When V2O(PO4) (Fddd) is calculated with DFT (PBE), the density is 3.89 g/cm³, the energy above competing phases is 33 meV/atom, the cohesive energy is 5.89 eV/atom and the states at Fermi level is 0.71 per eV per atom.

We ran r2SCAN meta-GGA on cobalt scandium chloride (CoSc4Cl5) (C2/m, No. 12) and found that its largest atomic moment is 0.71 μB, its magnetisation is 0.00 T and its lead of parallel spins over the best other order is -98 meV per magnetic atom.

When Mg3PbS4 (Pm-3m) is calculated with DFT-LDA, the density of states within about 0.4 eV of the Fermi level is 0.040 states/eV per atom, the shear modulus (Hill average) is 45.31 GPa, the Young's modulus (Hill average) is 113.1 GPa, the highest zone-centre vibration of the computed cell is 265.2 cm⁻¹, the energy of mixing from PbS and MgS in the Fm-3m structure is 148.4 meV/atom and the Poisson's ratio (Hill average) is 0.248.

We ran r2SCAN with independent particles and HSE06's gap, at long wavelengths on perovskite cadmium metatitanate (Pnma, No. 62) and found that its long-wave birefringence by independent particles is 0.016 and its long-wave refractive index by independent particles is 2.36.